DFT results

We ran HSE06 + SOC on In1 Se1 (I4/mmm, No. 139) and found that its average electron effective mass is 0.22 m_e. When In1 Se1 (phase not stated) is measured, the electron mass is 0.143 m_e.
We ran r2SCAN+rVV10 on Br2 Cl4 Gd1 Rb3 (C2, No. 5) and found that its effective density of states in the valence band at room temperature is 5.2e+20 cm⁻³, its separation of the two highest valence bands in the VBM spin channel is 0.13 eV and its splitting between the highest spin-up and highest spin-down valence states is 0.03 eV.
When LaYbO3 (Pnma) is calculated with r2SCAN meta-GGA, the volume magnetization μ0M is 0.16 T.
When In3 S5 Tl1 (C2/m, No. 12) is calculated with r2SCAN meta-GGA, the RMS atomic displacement (Tl, a axis, 298 K) is 0.233 Å, the square root of the b-axis mean-square displacement of Tl at 298 K is 0.180 Å, the rms displacement of Tl along c at 298 K is 0.175 Å, the RMS atomic displacement (In, a axis, 298 K) is 0.141 Å, the square root of the b-axis mean-square displacement of In at 298 K is 0.117 Å and the rms displacement of In along c at 298 K is 0.120 Å.
When AgI-IV (spin-restricted) is calculated with r2SCAN+rVV10, the heat of formation is -0.27 eV atom⁻¹. Experiment gives AgI (phase not stated) a formation enthalpy of -61.84 kJ/mol (298 K).
When FeRh2B (Pnma) is calculated with r2SCAN meta-GGA, the magnitude of the B quadrupole coupling constant is 0.207 MHz and the frequency of the uppermost B NQR line is 0.117 MHz.
We ran r2SCAN+rVV10 shifted to the HSE06 gap on C10H8Ag3ClN2O4S2 (C2/c, No. 15) and found that its zero-frequency electronic refractive index is 1.97, its ε∞ is 3.89, its refractive index at 589 nm is 2.05, its long-wavelength refractive-index anisotropy is 0.325, its birefringence (λ = 589 nm) is 0.392 and its Abbe number is 15.
When amorphous B24.3Si11.8Sr1.9O62 is calculated with r2SCAN+rVV10 (remark: a learned potential made the glass), the density ρ is 2.156 g/cm3, the Young's modulus (Y) is 36.737 GPa, the average coordination number of the cations is 3.564, the average bond length is 1.574 Å and the formation energy E_f is -2.712 eV atom⁻¹.
We ran r2SCAN, against HSE06's band edges on an Y atom occupying a Ti lattice site (Y_Ti) in LN-type ZnTiO3 and found that its donor energy level below the bottom of the conduction band is 4.30 eV, its acceptor ionization energy ΔEA from the valence band edge is 0.47 eV and its deepest defect energy level (above the VBM or below the CBM, whichever is closer) is 0.47 eV.
We ran r2SCAN meta-GGA on TaRh2Pt3 (Fddd) and found that its V/N is 15.0 A^3/atom.
We ran r2SCAN+rVV10 on Ca4 Pt1 (Cmce, No. 64) (remark: metallic, and in good metals electrons carry most of the heat) and found that its Pugh's ratio B/G is 2.04, its longitudinal sound velocity vL is 3.41 km/s, its shear wave velocity is 1.85 km/s, its Debye sound velocity vD is 2.07 km/s, its ΘD is 186 K and its theoretical minimum κL is 0.36 W/(m K).
We ran r2SCAN meta-GGA on Ca11 O24 Re4 (I4_1, No. 80) and found that its density of states at the Fermi energy is 0.12 per eV per atom.